compound; space group; functional; result
orthorhombic BiIO2Sr; Cmcm; r²SCAN; "elastic modulus c44 21.1 GPa; elastic modulus c55 22.6 GPa; elastic modulus c66 13.9 GPa"
monoclinic La6Sb2Se3Te; C2/m; r2SCAN+rVV10; "elastic modulus c11 155 GPa; elastic modulus c12 20.2 GPa; elastic modulus c13 24.7 GPa; elastic modulus c22 112 GPa; elastic modulus c23 67.0 GPa; elastic modulus c33 106 GPa"
Y4CoAl; F-43m; r²SCAN; "elastic modulus c11 92.0 GPa; elastic modulus c12 40.8 GPa; elastic modulus c44 28.5 GPa"
orthorhombic Cr2IrRu5; Amm2; r²SCAN; "elastic modulus c11 480 GPa; elastic modulus c12 134 GPa; elastic modulus c13 125 GPa; elastic modulus c22 502 GPa; elastic modulus c23 164 GPa; elastic modulus c33 496 GPa"
tetragonal C8H12O8Si; P-421c; r2SCAN+rVV10; "elastic modulus c11 16.0 GPa; elastic modulus c12 12.4 GPa; elastic modulus c13 5.7 GPa; elastic modulus c33 34.6 GPa; elastic modulus c44 5.2 GPa; elastic modulus c66 11.0 GPa"
MoIr3Al2; P4/mmm; r²SCAN; "elastic modulus c11 528 GPa; elastic modulus c12 132 GPa; elastic modulus c13 192 GPa; elastic modulus c33 425 GPa; elastic modulus c44 187 GPa; elastic modulus c66 147 GPa"
triclinic C12H17NO3S; P-1; r2SCAN+rVV10; "elastic modulus c24 -2.9 GPa; elastic modulus c25 -1.6 GPa; elastic modulus c26 3.4 GPa; elastic modulus c34 -2.1 GPa; elastic modulus c35 1.8 GPa; elastic modulus c36 -0.1 GPa"
tetragonal B2CrRh5Sc2; P4/mbm; r²SCAN; "elastic modulus c11 296 GPa; elastic modulus c12 142 GPa; elastic modulus c13 157 GPa; elastic modulus c33 291 GPa; elastic modulus c44 93.7 GPa; elastic modulus c66 99.4 GPa"
monoclinic GeN4Sr4; P21/c; r²SCAN; "elastic modulus c11 133 GPa; elastic modulus c12 52.7 GPa; elastic modulus c13 59.4 GPa; elastic modulus c22 133 GPa; elastic modulus c23 26.3 GPa; elastic modulus c33 112 GPa"
Sr2Al2Si; C2/m; r²SCAN; elastic modulus c46 -4.0 GPa
C13H5F5O2; P21; r2SCAN+rVV10; "elastic modulus c44 14.1 GPa; elastic modulus c55 5.0 GPa; elastic modulus c66 5.8 GPa; elastic modulus c15 -1.7 GPa; elastic modulus c25 -0.6 GPa; elastic modulus c35 -0.8 GPa"
La4Sb2AsN2; C2/m; r2SCAN+rVV10; "elastic modulus c11 62.1 GPa; elastic modulus c12 23.7 GPa; elastic modulus c13 19.2 GPa; elastic modulus c22 91.0 GPa; elastic modulus c23 43.2 GPa; elastic modulus c33 65.7 GPa"
SiH3I; P21/c; r2SCAN+rVV10; elastic modulus c46 0.3 GPa
BaCaLa2Co; P4/mmm; r²SCAN; "elastic modulus c11 31.8 GPa; elastic modulus c12 7.6 GPa; elastic modulus c13 17.1 GPa; elastic modulus c33 47.9 GPa; elastic modulus c44 14.0 GPa; elastic modulus c66 19.4 GPa"
monoclinic ordered FeSe1.5S0.5; Pm; r²SCAN; elastic modulus c46 -0.9 GPa
triclinic C24H26N4; P-1; r2SCAN+rVV10; "elastic modulus c11 15.4 GPa; elastic modulus c12 8.0 GPa; elastic modulus c13 8.3 GPa; elastic modulus c22 35.2 GPa; elastic modulus c23 7.4 GPa; elastic modulus c33 18.2 GPa"
monoclinic AsRbSe2; C2/c; r2SCAN+rVV10; "elastic modulus c44 5.5 GPa; elastic modulus c55 8.2 GPa; elastic modulus c66 3.1 GPa; elastic modulus c15 1.0 GPa; elastic modulus c25 0.8 GPa; elastic modulus c35 0.0 GPa"
tetragonal Cu4In2MgZn; P4/mmm; r²SCAN; "elastic modulus c11 179 GPa; elastic modulus c12 35.3 GPa; elastic modulus c13 92.2 GPa; elastic modulus c33 121 GPa; elastic modulus c44 71.1 GPa; elastic modulus c66 15.2 GPa"
Cd(SO2)2(AsF6)2; Fdd2; r²SCAN; "elastic modulus c11 31.6 GPa; elastic modulus c12 13.4 GPa; elastic modulus c13 10.2 GPa; elastic modulus c22 37.7 GPa; elastic modulus c23 10.1 GPa; elastic modulus c33 19.3 GPa"
tetragonal Ag3F7Mg2; I4/mmm; r²SCAN; "elastic modulus c11 144 GPa; elastic modulus c12 48.3 GPa; elastic modulus c13 59.0 GPa; elastic modulus c33 144 GPa; elastic modulus c44 4.5 GPa; elastic modulus c66 30.9 GPa"
hexagonal BaCu2Si; P63/mmc; r²SCAN; "elastic modulus c11 151 GPa; elastic modulus c12 53.7 GPa; elastic modulus c13 22.1 GPa; elastic modulus c33 105 GPa; elastic modulus c44 10.8 GPa"
hexagonal Dy2F2OSe; P63/m; r²SCAN; "elastic modulus c11 164 GPa; elastic modulus c12 59.6 GPa; elastic modulus c13 64.2 GPa; elastic modulus c33 215 GPa; elastic modulus c44 56.3 GPa"
Sr2AgAu3Zn4; P-4m2; r²SCAN; "elastic modulus c11 92.0 GPa; elastic modulus c12 48.6 GPa; elastic modulus c13 70.8 GPa; elastic modulus c33 79.0 GPa; elastic modulus c44 21.8 GPa; elastic modulus c66 8.4 GPa"
triclinic sodium orthostannate; P-1; r²SCAN; "elastic modulus c45 1.8 GPa; elastic modulus c46 0.4 GPa; elastic modulus c56 2.2 GPa"
orthorhombic Ga2MnO8W; Cmmm; r2SCAN+U; "elastic modulus c44 105 GPa; elastic modulus c55 127 GPa; elastic modulus c66 42.3 GPa"
BaSrAuZn; Amm2; r²SCAN; "elastic modulus c11 51.4 GPa; elastic modulus c12 24.0 GPa; elastic modulus c13 22.3 GPa; elastic modulus c22 41.4 GPa; elastic modulus c23 22.0 GPa; elastic modulus c33 33.4 GPa"
BaRh2Bi2; P21/m; r2SCAN+rVV10; "elastic modulus c44 26.4 GPa; elastic modulus c55 31.3 GPa; elastic modulus c66 16.9 GPa; elastic modulus c15 2.1 GPa; elastic modulus c25 -3.4 GPa; elastic modulus c35 -1.6 GPa"
monoclinic Nb2Ta3Ti2; C2/m; r²SCAN; "elastic modulus c11 234 GPa; elastic modulus c12 137 GPa; elastic modulus c13 128 GPa; elastic modulus c22 229 GPa; elastic modulus c23 130 GPa; elastic modulus c33 246 GPa"
trigonal Au4BiLa2Zn; P-3m1; r²SCAN; "elastic modulus c11 111 GPa; elastic modulus c12 78.1 GPa; elastic modulus c13 64.2 GPa; elastic modulus c33 95.6 GPa; elastic modulus c44 25.4 GPa; elastic modulus c14 -8.3 GPa"
trigonal BiO6SbTe; P-31c; r²SCAN; "elastic modulus c11 209 GPa; elastic modulus c12 162 GPa; elastic modulus c13 94.4 GPa; elastic modulus c33 132 GPa; elastic modulus c44 57.6 GPa; elastic modulus c15 -2.3 GPa"
Ba3SmInS6; R-3c; r2SCAN+rVV10; "elastic modulus c11 91.7 GPa; elastic modulus c12 34.1 GPa; elastic modulus c13 29.5 GPa; elastic modulus c33 123 GPa; elastic modulus c44 28.5 GPa; elastic modulus c14 2.7 GPa"
monoclinic Al3Ni2Y2; C2/m; r²SCAN; "elastic modulus c11 134 GPa; elastic modulus c12 76.2 GPa; elastic modulus c13 57.0 GPa; elastic modulus c22 170 GPa; elastic modulus c23 75.0 GPa; elastic modulus c33 172 GPa"